formula, symmetry, functional, energy above hull [meV/atom], cohesive energy [eV/atom], density [g/cm³], formation energy with spin-orbit coupling [eV/atom], expt.
1T-platinum(IV) sulfide, -, r²SCAN+rVV10, 0.0, 4.54, 7.68, -0.447, "cohesive energy 4.25 eV per atom (heats of formation), density 7.85 g/cm³ (hexagonal, 298 K), formation enthalpy -108.8 kJ/mol"
YBiTeO6, P-31c, r²SCAN, 94, 4.79, 6.74, -1.864, -